Calculated properties

La2Sb4O8BrCl [I4/mmm] by DFT-PBEsol -> unit cell volume 529.0 Å³, number of formula units Z 2
Cu₂BiSbS₂Cl₄ [Amm2, orthorhombic] by DFT (LDA) (remark: doubtful: it relaxed to a cell whose proportions differ from the given one's by over 8%) -> unit cell volume (20 atoms) 391.7 Å³